DFT results

| Compound | Space group | System | Theory | Computed surface gap [eV] |
|---|---|---|---|---|
| InScO₃ | R3̄ | (101̄4) face, O-terminated, with 2 O beneath | DFT (r2SCAN) | 2.35 |
| Ruddlesden-Popper Zn₂K₃F₇ | - | (1 0 1) face, terminated by half a plane of K, with F, K and F beneath | DFT (r2SCAN) | 4.70 |
| VBiCaO₅ | Pbca | (0 0 1) face, O-terminated, with O beneath | DFT (r2SCAN) | 3.34 |
| Hg₅CsCl₁₁ | C2/m | (1 1 1̄) face, terminated by half a plane of CsCl₂, with Cl beneath | r2SCAN+rVV10 | 3.05 |
| C₆H₁₂N₂O₆P₂Zn₂ | P2₁/c | (0 0 1) face, Zn-terminated, with O beneath | r2SCAN+rVV10 | 3.28 |
| brannerite-type manganese metavanadate | C2/m | (0 0 1) face, O-terminated, with V beneath | r2SCAN+U | 1.29 |
| Sc2WO6 | P42/mnm | (100) surface, ending in O over 2 O | DFT (r2SCAN) | 2.91 |
| scandium aluminate perovskite | Pnma | (1 0 0) face, terminated by 2 O, with Sc beneath | DFT (r2SCAN) | 3.82 |
| CuSe₂O₅ (copper diselenite) | C2/c | (1 0 0) face, Se-terminated, with 2 O beneath | r2SCAN+rVV10 | 1.54 |
| Mo₂Ta₂O₁₁ | R3̄m | (0001) face, O-terminated, with Mo beneath | r2SCAN+rVV10 | 3.10 |
| BaAu2SiTe4 | I222 | (010) surface, ending in 2 Te over BaAu2Si | r2SCAN+rVV10 | 0.24 |
| LaAsO₃ | P2₁/m | (1 1 1̄) face, O-terminated, with AsO beneath | DFT (r2SCAN) | 3.18 |